DFT results

Compound & Symmetry & Case & Theory & Remark & Result \\
\hline
tetragonal La4ScZn5 & P4/mmm & - & r2SCAN & - & colour CIELAB (L*) 82; colour CIELAB (a*) 0.00; colour CIELAB (b*) -2; colour CIELAB (C*) 2 \\
cubic strontium zirconium oxide & - & - & r2SCAN & - & field gradient Vzz (Sr) 0.00 ×10²¹ V/m²; field gradient Vzz (Zr) 0.00 ×10²¹ V/m²; field gradient Vzz (O) -2.34 ×10²¹ V/m²; field gradient's asymmetry (O) 0.00; quadrupole coupling size (O) 1.45 MHz; highest NQR line (O) 0.435 MHz \\
Li2CaAg2P2 & R-3m & (10-11) surface, 3.6 Å film & MS-B86bl & doubtful: it includes the strain energy of another functional's geometry & surface energy 0.90 J/m2 \\
triclinic TiV7O12 & P1 & - & r²SCAN+U & - & bulk over shear modulus 2.33; longitudinal sound speed 8.38 km/s; transverse sound speed 4.38 km/s; mean sound speed 4.90 km/s; Debye temperature 673 K; minimum lattice thermal conductivity 2.0 W/(m K) \\
tetragonal Nb2IrB2 & P4/mbm & - & r2SCAN & - & states at the Fermi level per eV per atom of its element (Nb 4d) 1.14; states at the Fermi level per eV per atom of its element (Ir 5d) 0.70; states at the Fermi level per eV per atom of its element (B 2p) 0.10 \\
hexagonal Ta6NiAl2 & P-62m & - & r2SCAN & - & colour CIELAB (L*) 79; colour CIELAB (a*) -1; colour CIELAB (b*) 2; colour CIELAB (C*) 3 \\
orthorhombic RbNbB2O6 & Pmn21 & conduction electrons & r²SCAN+SOC & - & highest power factor over relaxation time (with a coefficient of at least 100 microvolt per K, 300 K) 8.7 ×10¹⁰ W/(m K² s) \\
CuAu-I ordered InGaAs2 & - & arsenic–gallium divacancy (V(As)–V(Ga)), modeled as an ordered alloy & HSE06 & - & transition level above valence band (0/-2) 0.45 eV; transition level below conduction band (0/-2) 0.18 eV \\
pyrochlore indium disilicate & - & conduction electrons & HSE06+SOC & - & Seebeck coefficient at 600 K (doping 1e+18 per cm³) -435 μV/K; Seebeck coefficient at 600 K (doping 1e+19 per cm³) -242 μV/K; Seebeck coefficient at 600 K (doping 1e+20 per cm³) -86 μV/K \\
tetragonal Zr8Rh3Cu & P4/mmm & - & r2SCAN & - & mean Bader charge (Rh) -1.68 e; mean Bader charge (Cu) -1.21 e \\
monoclinic Nb2(PO4)3 & C2/c & - & r2SCAN & - & mean spins with what they induce (Nb) 0.50 μB \\
tetragonal Sr2CoAsN & P4/mmm & - & HSE06 & - & calculated band gap 0.00 eV \\
rhombohedral C4Cl3CoO4Pb & R3 & - & HSE06+BSE & - & energy of the lowest bright exciton 2.448 eV \\
AgCuAl2Se4 & I-42m & Si on Al's site & r²SCAN with HSE06 band edges & - & emission width at 300 K (hole capture at charge 0) 0.34 eV \\
orthorhombic CoFeS2 & Aem2 & T = 600 K & r²SCAN+rVV10 & - & frequency below which heat is carried (50%) 52 cm-1; frequency below which heat is carried (90%) 113 cm-1 \\
AgAsSeO6 & P312 & - & r2SCAN & - & elastic constant (C11) 277 GPa; elastic constant (C12) 123 GPa; elastic constant (C13) 49.5 GPa; elastic constant (C33) 87.1 GPa; elastic constant (C44) 13.4 GPa; elastic constant (C15) 3.1 GPa \\
TiNiSi-type MnCoGe & - & isolated Hf solute atom & r2SCAN & it replaces Mn & heat of solution at saturation 0.50 eV; change of volume 8.4 Å³ per solute atom; solute moment -0.1 μB \\
trigonal Cd2OS & P3m1 & at a pressure of 1.5 GPa & optPBE-vdW & - & lowest optical phonon at the zone centre (negative if imaginary) 39.11 cm⁻¹ \\
Hf3ZnN & C2/m & - & r2SCAN & - & unscreened plasma energy of free electrons 2.06 eV; least unscreened plasma energy over polarisations 1.68 eV; lowest plasmon 16.26 eV; sunlight absorbed by an opaque piece 47 %; daylight through a 10 nm film 22 %; width of hyperbolic range 0.00 eV \\
orthorhombic La2CuIn3 & Pmm2 & - & r2SCAN & - & net moment 0.06 μB/atom \\
orthorhombic La2AuSe & Cmcm & - & r²SCAN+rVV10 & - & width of hyperbolic range 0.00 eV; mean interband ε2 from 800 to 2500 nm 27 \\
KNO2 & P21/c & - & r2SCAN & - & gap slope with pressure -136 meV/GPa; calculated gap slope with log volume 1.49 eV; calculated least direct gap slope with log volume 1.88 eV; hydrostatic bulk modulus 10.9 GPa \\
tetragonal RbAcTe4 & P4/nbm & - & r²SCAN+rVV10 & - & nearest neighbours (Te–Te) 2.79 Å; nearest neighbours (Ac–Te) 3.42 Å; nearest neighbours (Rb–Te) 3.77 Å \\
a-O66.67Si33.33 & - & Br interstitial (Br(i)) & HSE06 & this method missed its lab check; a learned potential made the glass; HSE06 spreads holes too much in silica; often inside a band & standard deviation over sites of the vertical level above valence band (charge 0 to +1) 0.08 eV \\
hexagonal Zr2AsP & P63/mmc & - & r2SCAN & - & shear modulus 82.3 GPa; Young's modulus 205 GPa; Poisson ratio 0.25; density 6.15 g/cm³; hydrostatic bulk modulus 135 GPa; universal anisotropy index 0.57 \\
rhombohedral CdSnAsP & R3m & T = 600 K & r²SCAN+rVV10 & - & frequency below which heat is carried (50%) 35 cm-1; frequency below which heat is carried (90%) 82 cm-1 \\
cubic potassium silicofluoride & - & hole transport & HSE06+SOC & The holes are so heavy that they may hop rather than move in bands, which the calculation assumes & Seebeck coefficient at 600 K (doping 1e+18 per cm³) 894 μV/K; Seebeck coefficient at 600 K (doping 1e+19 per cm³) 696 μV/K; Seebeck coefficient at 600 K (doping 1e+20 per cm³) 497 μV/K; Seebeck coefficient at 600 K (doping 1e+21 per cm³) 298 μV/K \\
orthorhombic tellurium dioxide & Pmc21 & - & r²SCAN and r²SCAN+rVV10 & - & largest electrons' part of the Pockels coefficient 2.75 pm/V \\
cubic MgZrIrIn & F-43m & - & r2SCAN & without LO-TO splitting & top optical phonon 294 cm-1 \\
tetragonal MgRh5Ga4 & P4/mmm & - & r2SCAN & - & shear modulus 89.4 GPa; Young's modulus 231 GPa; Poisson ratio 0.29; density 9.88 g/cm³; hydrostatic bulk modulus 187 GPa; universal anisotropy index 0.01 \\
orthorhombic Sc2CuGa3 & Pmm2 & - & r2SCAN & - & energy of formation -0.60 eV/atom \\
orthorhombic Sr2ZnSbP & Cmc21 & - & r²SCAN+rVV10 & - & energy above hull 0.0 meV/atom; cohesive energy 3.45 eV/atom; density 4.54 g/cm³; formation energy with spin-orbit coupling -1.070 eV/atom \\